First-principles data

At the DFT (r2SCAN) level, Ti3NbSn2 (Cmmm) shows a resistivity times mean free path along worst axis of 23.9 ×10⁻¹⁶ Ω m² and a spin polarisation of current of 28 %. At the r2SCAN + SOC level, hole transport in Cd2 Cu1 Ga1 Se4 (I-42m) (remark: The undoped crystal's own electrons and holes change the coefficient by 10 μV/K or more up to 10¹⁸ per cm³ at 600 K and up to 10¹⁹ at 900 K, and the second set's often at heavier doping and lower temperature too. Those values, of which some even have their sign reversed, hang on the gap, and on giving electrons and holes the same relaxation time. r2SCAN usually makes a gap too narrow. HSE06 gives these bands a gap of 1.29 eV) shows a Seebeck coefficient at 600 K (doping 1e+18 per cm³) of 576 μV/K, a Seebeck coefficient at 600 K (doping 1e+19 per cm³) of 486 μV/K, a Seebeck coefficient at 600 K (doping 1e+20 per cm³) of 296 μV/K and a Seebeck coefficient at 600 K (doping 1e+21 per cm³) of 138 μV/K. According to r2SCAN + SOC, CoFeSe4 (P21/c) has an orbital moments (spins along b, Co) of 0.049 μB. According to r2SCAN shifted to the HSE06 gap, Cu1 F4 Zn1 (C2/c) has an onset of direct absorption at 1 per μm of 5.42 eV, a calculated onset above band gap of 0.13 eV, an onset of direct absorption at 10 per μm of 5.85 eV, a direct absorption at 589 nm of 0.00 per μm and an efficiency of an ideal solar cell 0.5 μm thick by direct absorption of 0.0 %. According to r2SCAN+rVV10, Te1 Th1 (Fm-3m) has a calculated band gap of 0.00 eV. According to DFT (r2SCAN), Ag4 Al1 In2 Sr1 (R-3m) has a states at the Fermi level of 0.32 per eV per atom. At the DFT (r2SCAN) level, Bi1 In2 O6 Sc1 (R3) shows an energy above hull of 78 meV/atom, a cohesive energy of 4.95 eV/atom, a density of 7.23 g/cm³ and a formation energy with spin-orbit coupling of -2.082 eV/atom. According to DFT (PBEsol), Cu1 S2 Y1 (P-4m2) has a lowest optical phonon at the zone centre (negative if imaginary) of 46.79 cm⁻¹, a mean electronic relative permittivity of 7.649, an onset of strong absorption (10 per μm) of 2.226 eV, a reflectance at 589 nm of 32.94 %, a refractive index at 589 nm of 3.664 and an extinction coefficient at 589 nm of 0.315.